[r²SCAN+rVV10] Ca2Ga3Ge [Pmm2]: net moment per formula unit = 0.00 μB
[LDA] RbMnSb [P4/nmm] (remark: not the ground state): net moment per formula unit = 3.95 μB